Simulation summary

crystal  space group  case  method  remark  result
zinc blende GaSb  -  Mn hopping between interstitial positions, charge state +1, unpaired electrons: 4  HSE06 hybrid DFT  -  3D migration barrier 0.25 eV
MgZnSeS  P3m1  V on Mg's site  r²SCAN with HSE06 band edges  -  (2+/+) charge transition level above the VBM 0.22 eV; (2+/+) charge transition level below the CBM 2.64 eV; (+/0) charge transition level above the VBM 1.91 eV; donor ionization energy (+/0) 0.95 eV
Nb2MoO6  P21/c  -  r²SCAN+rVV10  -  magnetic moment 0.0 Bohr magnetons per atom
MgN2I2  C2/m  -  r²SCAN+rVV10  -  E_form -0.7 eV/atom
CaSr4Te5  I4/mmm  -  r²SCAN with spin–orbit coupling  -  undoped Seebeck coefficient at 900 K -323 μV K⁻¹
Au2AsPO8  C2  +1.2% [010] uniaxial strain  DFT (PBEsol)  -  lowest zone-center optical phonon frequency (negative if imaginary) 87.60 cm-1; average high-frequency dielectric constant 4.140; long-wavelength refractive index n∞ averaged over polarisation directions 2.035
Ti5NbC6  P-3m1  +3% [0001] uniaxial strain  GFN1-xTB (tight binding)  -  strain energy per atom 8.784 meV per atom; σ (uniaxial, tension positive) 10.04 GPa
TaRuGe  P-6m2  -  DFT (PBEsol)  -  ΘD (elastic) 365.0 K
Cd2K2OTe2  I4/mmm  -  DFT (PBEsol)  -  magnetic moment 0.0 Bohr magnetons per atom
Bi2InPd7Sb2  C2/m  -  r2SCAN meta-GGA  -  CIELAB lightness L* 86; colour parameter a* 0.00; yellowness (b*) 4; metric chroma C*ab 4
Rb2KOBr  P4/mmm  -  r²SCAN+rVV10  -  electron effective mass in the ab plane 0.37 m0; electron m* (∥ c) 0.40 m0
Al2Ca3O6  I4/mmm  Li atom occupying a Ca lattice site, Wyckoff position 4e (0, 0, 0.18), at the chemical potential limit most favorable to the defect  r²SCAN with HSE06 band edges  further charges may be stable  ΔEf(q = 0) with the Fermi energy at the VBM 1.74 eV; ΔEf(q = -1) with the Fermi energy at the VBM 2.34 eV